- Mg4PbS3Se2 (C2/m): DFT (r2SCAN) unit-cell volume (Z = 2) 414.7 Å³, volume per atom 20.73 Å³
- FeMn5 (P-62m): hybrid DFT (HSE06) volume of the unit cell (Z = 1) 60.04 Å³
- Hg2Se5Zn3 (Imm2): DFT (r2SCAN) cell volume V 503.9 Å³, number of atoms in the cell 20
- RbKPb2S3 (Cm): DFT (r2SCAN) unit cell volume (Z = 2) 467.1 Å³
- A15 V3Ga (Pm-3n): AM05 unit cell volume 105.3 Å³, number of atoms in the cell 8, volume per atom 13.16 Å³
- F8PaTl3 (I4/mcm): PBE0 unit-cell volume 946.1 Å³, number of atoms in the cell 48
- In5As3Sb2 (Cm): MACE-MPA-0 (machine-learned potential) unit cell volume (20 atoms) 644.1 Å³
- CGePb2 (P3m1): rev-vdW-DF2 cell volume V 212.4 Å³, number of formula units Z 2, volume per atom 26.55 Å³
- Eu3GdO16V4 (C222): DFT (r2SCAN) unit-cell volume 665.8 Å³, number of formula units Z 2, volume per atom 13.87 Å³
- Ni23O24Ru (P-3m1): r²SCAN+U unit cell volume (48 atoms) 442.1 Å³, volume per atom 9.210 Å³
- GdS3Sc (Pnma): HSE06+D3 unit-cell volume 410.6 Å³, number of formula units Z 4
- C28H16N2 (C2/c): r²SCAN+D3(BJ) (remark: doubtful: the cell isn't fully relaxed) conventional cell volume 1831 Å³, number of formula units Z 4, volume per atom 9.954 Å³
- AsLaSeSr (P2_1/m): DFT (r2SCAN) volume of the conventional unit cell 244.8 Å³, number of formula units Z 2
- AlIrRuZr (F-43m): PET-OMat-S (machine-learned potential) volume of the unit cell (Z = 4) 251.6 Å³
- Ni2Co3Pd (P-6m2): PET-OMat-S (machine-learned potential) cell volume 70.32 Å³, number of formula units Z 1, volume per atom 11.72 Å³
- K3NaMo2O8 (P-3m1): DFT-PBEsol unit-cell volume (14 atoms) 237.8 Å³, volume per atom 16.99 Å³
- O3W (P4mm): r²SCAN+rVV10 cell volume V (Z = 1) 55.28 Å³, volume per atom 13.82 Å³
- O2Ti (P3_121): GFN1-xTB (tight binding) cell volume (9 atoms) 153.2 Å³, volume per atom 17.02 Å³
- Rb2Ag2TiSe4 (C222): r²SCAN+D3(BJ)-ATM cell volume V 513.1 Å³, number of formula units Z 2
- S2SeY4 (R-3m): DFT-PBEsol volume of the unit cell (hexagonal axes) 488.0 Å³, number of formula units Z 3
- B2O6PbSi (R-3): MACE-MPA-0 (machine-learned potential) unit-cell volume (hexagonal axes) 318.4 Å³, number of atoms in the cell 30, volume per atom 10.61 Å³
- Ag3Sc4Zn2 (C2/m): DFT (r2SCAN) volume of the conventional unit cell 340.7 Å³, number of atoms in the cell 18
- GaN6Sc4Y (P-3m1): DFT-PBEsol cell volume V 136.7 Å³, number of atoms in the cell 12
- AlBN2 (Pmn2_1): BEEF-vdW volume of the conventional unit cell (8 atoms) 65.31 Å³